Calculated properties

compound & symmetry & theory & r2SCAN Sommerfeld coefficient [mJ/(mol K²)] \\
\hline
PtCuBe2 intermetallic & Fm-3m & r2SCAN with the coupling to phonons & 4.15 \\
LiPdH (lithium palladium hydride) & I41md & r2SCAN with the coupling to phonons & 2.50 \\
half-Heusler MgAuSn & - & r2SCAN with the coupling to phonons & 3.07 \\
Y4B5C4 & Immm & r2SCAN with the coupling to phonons & 16.93 \\
SrPtPb intermetallic & Pnma & r2SCAN with the coupling to phonons & 4.22 \\
Ba2Cd intermetallic & I4/mmm & r2SCAN with the coupling to phonons & 10.77 \\
La2Rh2Au & Cmmm & r2SCAN with the coupling to phonons & 9.90 \\
cubic perovskite CaPdH3 & - & r2SCAN with the coupling to phonons & 1.91 \\
CaTiPd2 & P4/mmm & r2SCAN with the coupling to phonons & 8.99 \\
Nb4CoCu intermetallic & P4/mcc & r2SCAN with the coupling to phonons & 32.81 \\
Ba4Pt3Si & Amm2 & r2SCAN with the coupling to phonons & 20.41 \\
LiPtTe (lithium platinum telluride) & F-43m & r2SCAN with the coupling to phonons & 5.44 \\
ReBe4Si (rhenium beryllium silicide) & F-43m & r2SCAN with the coupling to phonons & 8.58 \\
PtCuSi & Pnma & r2SCAN with the coupling to phonons & 2.87 \\